Formula; Symmetry; Theory; States at the Fermi level [per eV per atom]
V₃CrSe₆; No. 2; r2SCAN; 0.24
IrRuSrB₂; No. 119; r2SCAN; 0.30
IrRh₂Sc; No. 65; r2SCAN; 0.73
Rh₁₂Zr₂P₇; No. 147; r2SCAN; 0.65
HoCuSb2; P4/nmm; r2SCAN; 0.30
CaYAuZn; P4mm; r2SCAN; 0.57
CaAg3Au; I4mm; r2SCAN; 0.39
Sn₂RhY; No. 63; r2SCAN; 0.38
TaVMn2Ir2Al2; P-4m2; r2SCAN; 0.043
PdCd₂Na₃O₆; No. 12; r2SCAN; 0.55
Sr2ZnPtO6; C2/m; r2SCAN; 0.37
Rb2InSb2; C2/m; r2SCAN+rVV10; 0.28